AlInSb2 (R3m, No. 160), in the InGaSb2 lattice by PBEsol => lowest optical phonon at the zone centre (negative if imaginary) 28.53 cm⁻¹
ScCo3B2 (P6/mmm) by HSE06 => lowest optical phonon at the zone centre (negative if imaginary) 148.9 cm⁻¹
ZnPdLa2As2O2 (P-4m2, No. 115), +1.6% [100] uniaxial strain, lateral dimensions fixed by r2SCAN => lowest optical phonon at the zone centre (negative if imaginary) 47.79 cm⁻¹
W6Ti (R-3m, No. 166) by EAM (force field) => lowest optical phonon at the zone centre (negative if imaginary) 129.0 cm⁻¹
Sn2AgAuPd (P3m1, No. 156) by PET-MAD-S 1.6 (machine-learned potential) => lowest optical phonon at the zone centre (negative if imaginary) 36.31 cm⁻¹
PtK2Sb2 (Cmcm, No. 63) by MACE-MPA-0+D3(BJ) (machine-learned potential) => lowest optical phonon at the zone centre (negative if imaginary) 37.29 cm⁻¹
rhombohedral GeTe by r2SCAN => lowest optical phonon at the zone centre (negative if imaginary) 106.3 cm⁻¹
GeS2 (I-42d, No. 122), +2.4% isotropic strain within the (110) plane by MACE-MPA-0 (machine-learned potential) => lowest optical phonon at the zone centre (negative if imaginary) 80.93 cm⁻¹
orthorhombic NiGe, under biaxial strain of +1.6% in the (010) plane, other dimensions fixed by PBEsol => lowest optical phonon at the zone centre (negative if imaginary) 102.3 cm⁻¹
theta-TaN (P-6m2), +1.5% biaxial strain in the (10-10) plane, other dimensions held by HSE06 => lowest optical phonon at the zone centre (negative if imaginary) 506.2 cm⁻¹
AlZnSbSe (R3m, No. 160) by PBEsol => lowest optical phonon at the zone centre (negative if imaginary) 48.79 cm⁻¹
ScMg4Sr (F-43m, No. 216) by r2SCAN => lowest optical phonon at the zone centre (negative if imaginary) 120.0 cm⁻¹
Ru2SrO6 (P-31m, No. 162), +1.6% isotropic strain within the (10-10) plane by PET-MAD-S 1.6 (machine-learned potential) => lowest optical phonon at the zone centre (negative if imaginary) 103.8 cm⁻¹
Ag3Cs3P2 (R-3m, No. 166) by PBEsol+D3 => lowest optical phonon at the zone centre (negative if imaginary) 47.56 cm⁻¹
ZnIrPt2 (Cmmm, No. 65) by HSE12s => lowest optical phonon at the zone centre (negative if imaginary) 66.75 cm⁻¹
C15 TaV2 (Fd-3m) by optB88-vdW => lowest optical phonon at the zone centre (negative if imaginary) 148.0 cm⁻¹
BiSr2SbO6 (R-3, No. 148) by vdW-DF => lowest optical phonon at the zone centre (negative if imaginary) 81.93 cm⁻¹
La7O5F11 (C2) by SevenNet-l3i5 (machine-learned potential) => lowest optical phonon at the zone centre (negative if imaginary) -30.70 cm⁻¹
chalcopyrite ZnGeAs2, +3.6% isotropic strain within the (001) plane by PBEsol => lowest optical phonon at the zone centre (negative if imaginary) 67.51 cm⁻¹
InSc7 (Fm-3m, No. 225) by PET-OMAD-S (machine-learned potential) => lowest optical phonon at the zone centre (negative if imaginary) -30.97 cm⁻¹
Ag2InSnSb2 (R3m), -0.75% uniaxial strain along [0001] by PET-OMat-S (machine-learned potential) => lowest optical phonon at the zone centre (negative if imaginary) 26.85 cm⁻¹
Pd3RuGe4 (Pm, No. 6) by SevenNet-l3i5 (machine-learned potential) => lowest optical phonon at the zone centre (negative if imaginary) 67.80 cm⁻¹
1T-HfSe2, pressurized to 3 GPa by PET-OMat-S+D3(BJ) (machine-learned potential) => lowest optical phonon at the zone centre (negative if imaginary) 99.67 cm⁻¹
CdInSb (P63mc, No. 186) by r2SCAN => lowest optical phonon at the zone centre (negative if imaginary) 32.95 cm⁻¹